Simulation summary

| Compound | Space group | Functional | Remark | Result |
|---|---|---|---|---|
| tetragonal Mn$_2$Zn$_2$N | P4/mmm, #123 | MACE-MPA-0 (machine-learned potential) | - | volume of the unit cell (5 atoms) 63.47 Å³ |
| triclinic LaPaAl$_8$C$_8$ | P$\bar{1}$, #2 | r2SCAN | - | volume of the unit cell (18 atoms) 222.8 Å³; volume per atom 12.38 Å³ |
| rhombohedral CuZn | R$\bar{3}$m, #166 | PBEsol | - | volume of the unit cell (hexagonal axes) 74.13 Å³; number of formula units Z 3 |
| rhombohedral Sc$_3$Ag$_3$VTe$_8$ | R$\bar{3}$m, #166 | PBEsol | - | volume of the unit cell (hexagonal axes) 1182 Å³; number of atoms in the cell 45 |
| cubic ScNi$_4$Au | F$\bar{4}$3m, #216 | r2SCAN+rVV10 | - | volume of the unit cell (Z = 4) 304.7 Å³ |
| orthorhombic VTaP$_2$ | Pmc2$_1$, #26 | LDA | - | volume of the unit cell (Z = 2) 112.9 Å³ |
| monoclinic InSb$_2$S$_4$Cl | C2/m, #12 | BLYP | it relaxed far from the starting structure | volume of the unit cell 1030 Å³; number of formula units Z 4 |
| Hf2VWMn4 | R-3m | PBEsol | - | volume of the unit cell (hexagonal axes, Z = 3) 325.5 Å³ |
| SrTiSn2O6 | P4mm | MACE-MPA-0 (machine-learned potential) | - | volume of the unit cell (10 atoms) 136.9 Å³ |
| La4Pt4Bi3Sb | Imm2 | MACE-MPA-0 (machine-learned potential) | - | volume of the unit cell 645.2 Å³; number of atoms in the cell 24; volume per atom 26.88 Å³ |
| triclinic Ta$_2$NbWSe$_8$ | P$\bar{1}$, #2 | PET-MAD-S 1.6 (machine-learned potential) | - | volume of the unit cell 265.1 Å³; number of formula units Z 1; volume per atom 22.09 Å³ |
| rhombohedral LiYPo$_2$ | R$\bar{3}$m, #166 | r2SCAN | - | volume of the unit cell (hexagonal axes, Z = 3) 374.0 Å³ |